Calculations on Sr2PdIn3 [Cm] with DFT-r2SCAN yield a dip position in the reflection spectrum of 400 nm and a reflectance at the dip of 48 %.